{"compound": "R8 germanium", "space_group": "R-3", "method": "LDA", "unit cell volume (hexagonal axes, 24 atoms) [Å³]": 475.5, "volume per atom [Å³]": 19.81}
{"compound": "CeYRh2P2", "space_group": "Pc", "method": "GGA-PBEsol", "unit cell volume (Z = 2) [Å³]": 220.0}
{"compound": "Cs2KCo3Se6", "space_group": "C2/m", "method": "MACE-MPA-0 (machine-learned potential)", "conventional cell volume (Z = 2) [Å³]": 554.3, "volume per atom [Å³]": 23.10}
{"compound": "Sr3Ga3Al8", "space_group": "Immm", "method": "r²SCAN", "cell volume (28 atoms) [Å³]": 612.1}
{"compound": "SrMgCd2Zn2", "space_group": "P-3m1", "method": "PET-OMAD-S (machine-learned potential)", "conventional cell volume (6 atoms) [Å³]": 135.3}
{"compound": "K3AlP2", "space_group": "P-1", "method": "r2SCAN+rVV10", "unit cell volume (48 atoms) [Å³]": 1384}
{"compound": "AgPt", "space_group": "P4/nmm", "method": "GGA-PBEsol", "conventional cell volume (Z = 2) [Å³]": 62.81, "volume per atom [Å³]": 15.70}
{"compound": "Zr6ZnSn", "space_group": "Pm-3", "method": "r²SCAN", "unit cell volume (Z = 1) [Å³]": 172.6}
{"compound": "Zr3Ta3Ir2", "space_group": "R32", "method": "PET-OMat-S (machine-learned potential)", "volume of the unit cell (hexagonal axes) [Å³]": 444.6, "number of formula units Z": 3}
{"compound": "Co2PdPtCu4", "space_group": "P4mm", "method": "revTPSS", "cell volume V (Z = 1) [Å³]": 96.65}
{"compound": "V5CoSi2", "space_group": "P-4m2", "method": "PET-OMat-S (machine-learned potential)", "unit-cell volume (8 atoms) [Å³]": 100.5}
{"compound": "CuSnBiSe3", "space_group": "P2_1/m", "method": "r²SCAN", "cell volume V [Å³]": 314.7, "number of formula units Z": 2, "volume per atom [Å³]": 26.22}
{"compound": "Ti5Ni6Al", "space_group": "Immm", "method": "MACE-MPA-0 (machine-learned potential)", "volume of the unit cell [Å³]": 318.5, "number of atoms in the cell": 24}
{"compound": "SrAuScSe3", "space_group": "Pnma", "method": "r²SCAN", "cell volume V (24 atoms) [Å³]": 578.9}
{"compound": "MoSi2-type Cr2Al", "method": "MACE-MPA-0 (machine-learned potential)", "unit cell volume (6 atoms) [Å³]": 76.82}
{"compound": "β-ZrSi", "space_group": "Cmcm", "method": "HSE", "unit cell volume (8 atoms) [Å³]": 139.5}